Simulation summary

r2SCAN+U predicts that monoclinic yttrium manganese palladium oxide (Y$_{2}$MnPdO$_{6}$) (P2$_{1}$/c, No. 14) has a μ_0M_s of 0.51 T.